- Fe4Co3Mn (space group I4/mmm): DFT-PBEsol (remark: another spin order may be lower) magnetic moment per formula unit 17.2 μB